Calculated properties

r2SCAN+rVV10 predicts that C7H8Br2Pd (space group Pnma) has a band center ε_4p − E_VBM of occupied Br states of -1.09 eV.
r2SCAN+rVV10 predicts that rubidium zinc titanium sulfide (Rb2ZnTiS4) (space group Fddd, orthorhombic) has a distance between the nearest titanium and sulfur atoms of 2.26 angstrom, a distance between the nearest zinc and sulfur atoms of 2.34 angstrom and a distance between the nearest rubidium and sulfur atoms of 3.46 angstrom.